Calculated properties

## ordered Ge0.375Si0.625C (P3m1)
PET-MAD-S 1.6 (machine-learned potential) results
unit-cell volume (16 atoms): 175.0 Å³